Ca3RhGe3 (space group Cmcm) | DFT (r2SCAN) | ε_2^inter(3 eV): 8.7 | ε_2^inter(5 eV): 6.7